compound & space group & method & remark & result \\
\hline
proustite silver thioarsenite & - & r²SCAN & - & unit-cell volume (hexagonal axes) 911.8 Å³; number of atoms in the cell 42 \\
Tl$_4$PbTeBr$_8$ & I-4, No. 82 & r2SCAN+rVV10 & - & volume of the unit cell 891.2 Å³; number of formula units Z 2 \\
NaAuTe & P4/nmm, No. 129 & PBE+SOC & - & conventional cell volume 154.6 Å³; number of formula units Z 2 \\
V$_5$RuGa$_2$ & P-4m2, No. 115 & PBEsol & - & unit cell volume 104.6 Å³; number of atoms in the cell 8 \\
HfC & I4/mmm & SevenNet-0 (machine-learned potential) & - & cell volume V 50.28 Å³; number of formula units Z 2 \\
Ba2ZrTiO6 & P4/mmm & PBE+U & - & unit cell volume (10 atoms) 141.8 Å³; volume per atom 14.18 Å³ \\
LiTiCu$_4$ & F-43m, No. 216 & HSE06 & - & conventional cell volume (24 atoms) 322.3 Å³ \\
VMoO5F & P21 & r²SCAN & - & unit cell volume (32 atoms) 409.9 Å³ \\
Tl$_2$Ag$_2$SeTe & P-6m2, No. 187 & LDA & - & conventional cell volume 150.8 Å³; number of formula units Z 1 \\
HgZnTe$_2$ & R3m, No. 160 & MACE-MPA-0 (machine-learned potential) & - & unit cell volume (hexagonal axes, 12 atoms) 399.7 Å³ \\
Ti$_2$Mo$_8$AlNi & P-1, No. 2 & EAM (force field) & - & cell volume V (Z = 1) 188.5 Å³ \\
Fe$_8$Pt & I4/mmm, No. 139 & r²SCAN & - & unit cell volume (18 atoms) 220.0 Å³ \\
CrMnSi$_4$ & C222, No. 21 & r²SCAN & - & unit cell volume 416.2 Å³; number of atoms in the cell 36; volume per atom 11.56 Å³ \\
Hf$_3$Ge$_3$N$_8$ & R3, No. 146 & PET-OMat-S (machine-learned potential) & - & volume of the unit cell (hexagonal axes, 42 atoms) 547.0 Å³ \\
Mg$_2$Mn$_2$Ti & I4/mmm, No. 139 & mBEEF & doubtful & unit cell volume 178.4 Å³; number of atoms in the cell 10 \\
LaLu3O4F4 & Imm2 & PBEsol & - & unit cell volume (Z = 2) 324.7 Å³ \\
Nb$_2$AlN & P6$_3$/mmc, No. 194 & MACE-MPA-0 (machine-learned potential) & doubtful: it relaxed to a cell whose proportions differ from the given one's by over 8% & volume of the conventional unit cell 113.1 Å³; number of formula units Z 2 \\
cubic CaSiO3 perovskite & Pm-3m & r2SCAN+D3(BJ) & - & volume of the unit cell (5 atoms) 45.09 Å³; volume per atom 9.018 Å³ \\
BaCaSr$_2$Zn$_2$Bi$_4$ & Cm, No. 8 & PBEsol & - & unit-cell volume 653.2 Å³; number of formula units Z 2; volume per atom 32.66 Å³ \\
Si$_3$Sn & Pm-3m, No. 221 & SevenNet-0 (machine-learned potential) & - & volume of the conventional unit cell 72.43 Å³; number of formula units Z 1 \\
Rb$_2$TeI$_2$Cl$_4$ & C2/m, No. 12 & r2SCAN+rVV10 & - & conventional cell volume (18 atoms) 607.0 Å³ \\
La2YbO4 & R-3m & PBE & - & unit cell volume (hexagonal axes, Z = 3) 341.9 Å³; volume per atom 16.28 Å³ \\
Ru$_3$Sn$_4$ & R-3m, No. 166 & HSE06 & - & cell volume (hexagonal axes, Z = 3) 380.1 Å³ \\
Mg2FeRuAs2 & C2/m & r²SCAN & - & unit cell volume 398.9 Å³; number of formula units Z 4 \\
Ga$_2$AlAsSb$_2$ & Imm2, No. 44 & PBEsol & - & volume of the conventional unit cell (Z = 2) 320.5 Å³ \\
VTaMoIr & F-43m, No. 216 & WC & - & conventional cell volume 239.5 Å³; number of formula units Z 4 \\
Mg$_2$NbAg$_3$ & P4/mmm, No. 123 & r²SCAN & - & volume of the conventional unit cell 106.1 Å³; number of formula units Z 1 \\
Pa2Ru2In & P4/mbm & r²SCAN & - & cell volume 206.0 Å³; number of formula units Z 2; volume per atom 20.60 Å³ \\
Mo$_4$Ni$_2$C & Fd-3m, No. 227 & r²SCAN & - & cell volume V (112 atoms) 1418 Å³; volume per atom 12.66 Å³ \\
Tb$_2$ScGe$_2$ & P4/mbm, No. 127 & r²SCAN & - & unit cell volume (Z = 2) 229.5 Å³ \\
BaAgO2Br & Fmmm & r2SCAN+rVV10 & - & unit cell volume 827.2 Å³; number of formula units Z 8; volume per atom 20.68 Å³ \\
ScSbRu$_2$O$_6$ & C2/m, No. 12 & PBEsol & - & unit cell volume (Z = 2) 226.5 Å³; volume per atom 11.32 Å³ \\